Formula; Symmetry; System; Method; ΔE_sub [eV]
Na5CuO2Te; P4/mmm, no. 123; antimony-for-tellurium substitution, 1 out of 4; r2SCAN meta-GGA; 2.58